DFT results

Crystal; Space group; Theory; Electronic DOS at the Fermi energy [per eV per atom]
tetragonal MoB; -; DFT-r2SCAN; 0.31
TiCoP (titanium cobalt phosphide); Pnma; DFT-r2SCAN; 0.17
Ni3Cu2Ge (nickel copper germanide); Cmmm; DFT-r2SCAN; 0.36
Sr3Cd8Ge4 (strontium cadmium germanide); I4/mmm; DFT-r2SCAN; 0.22
Ba6Pt2PI3; C2/m; r²SCAN+rVV10; 0.66
intermetallic Sr3PtAg; P21/c; DFT-r2SCAN; 0.51
Rb3Ce2PaSe6 (rubidium cerium protactinium selenide); C2/m; r²SCAN+rVV10; 0.54
PtZn2Al; Pmmn; DFT-r2SCAN; 0.25
Er12Re5C15 (erbium rhenium carbide); P-62m; DFT-r2SCAN; 0.19
intermetallic CePtGa3; I4mm; DFT-r2SCAN; 0.63
intermetallic CaLaCuAu; F-43m; DFT-r2SCAN; 0.70
CaTa4O8 (calcium tantalum oxide); Cm; DFT-r2SCAN; 0.12